DFT results

Formula, Method, Volume of the unit cell (Z = 4) [Å³]
half-Heusler BiCoZr, optB88-vdW, 240.4